formula	symmetry	theory	result
RbSrNpBr6	P-31c, trigonal	r2SCAN+U	quadrupole coupling size (Sr) 11.1 MHz; highest NQR line (Sr) 1.84 MHz; field gradient Vzz (Br) -6.50 ×10²¹ V/m²; field gradient's asymmetry (Br) 0.84; quadrupole coupling size (Br) 48.5 MHz; highest NQR line (Br) 27.0 MHz
LaBe3P3	Pnma, orthorhombic	r2SCAN	field gradient Vzz (La) 4.42 ×10²¹ V/m²; field gradient's asymmetry (La) 0.06; quadrupole coupling size (La) 22.0 MHz; highest NQR line (La) 4.72 MHz
Ag8Al3	C2/m, monoclinic	r2SCAN	states at the Fermi level per eV per atom of its element (Ag 4d) 0.050; states at the Fermi level per eV per atom of its element (Al 3p) 0.48
L12 Pd3Sn	-	r2SCAN	states at the Fermi level 0.21 per eV per atom